Computed values

Calculations on Sm3CuGeS7 (P6_3, #173) with r2SCAN yield a ΔE(VB1–VB2) of 0.00 eV.
With r2SCAN, we obtain for Li2Ba2TeO6 (R-3m, #166) a ΔE(VB1–VB2) of 0.03 eV.
Calculations on Li2La2O2TeSe (P4mm, #99) with r2SCAN yield a ΔE(VB1–VB2) of 0.00 eV.
With r2SCAN, we obtain for SrNbVO6 (P3) a ΔE(VB1–VB2) of 0.01 eV.
With r2SCAN+rVV10, we obtain for C7H8ClNOZn (P2_12_12_1, #19) a ΔE(VB1–VB2) of 0.00 eV.
Calculations on Rb4PbBr6 (R-3c) with r2SCAN+rVV10 yield a ΔE(VB1–VB2) of 0.00 eV.
With r2SCAN+rVV10, we obtain for Li2SmHoTe4 (P2/m, #10) a ΔE(VB1–VB2) of 0.01 eV.
Calculations on C10H9BrClNO2 (P2_1, #4) with r2SCAN+rVV10 yield a ΔE(VB1–VB2) of 0.00 eV.
Calculations on Ca2NCl (R-3m) with r2SCAN yield a ΔE(VB1–VB2) of 0.00 eV.
With r2SCAN, we obtain for SrAt2·2H2O (C2/c, #15) a ΔE(VB1–VB2) of 0.39 eV.
With r2SCAN, we obtain for CsAcGeO4 (P2_1/m, #11) a ΔE(VB1–VB2) of 0.06 eV.
Calculations on KNaTeF6 (P312, #149) with r2SCAN yield a ΔE(VB1–VB2) of 2.73 eV.